DFT results

According to DFT-r2SCAN, MgPd3Cu2 [P-3m1] has a volume of the conventional unit cell (6 atoms) of 83.04 Å³.

At the optPBE-vdW level, Mo3S2Te4 [P3m1] shows a cell volume (Z = 1) of 220.7 Å³.

According to DFT-r2SCAN, alpha-copper(II) orthovanadate [P-1] has a unit-cell volume (Z = 1) of 155.3 Å³.

At the PET-OMat-S (machine-learned potential) level, CuNi7C2 [P4/mmm] shows a cell volume V (10 atoms) of 104.2 Å³.

According to r2SCAN+rVV10, Zn3BeS4 [P-43m] has a unit cell volume (Z = 1) of 144.3 Å³.

According to DFT-r2SCAN, PbSn(BO3)2 [R-3] has a volume of the unit cell (hexagonal axes, 30 atoms) of 363.9 Å³.

At the DFT-r2SCAN level, PbBiFeZrO6 [Imm2] shows a unit cell volume of 284.0 Å³ and a number of atoms in the cell of 20.

According to rev-vdW-DF2, TiReTe4 [P-6m2] has a volume of the conventional unit cell of 157.7 Å³ and a number of atoms in the cell of 6.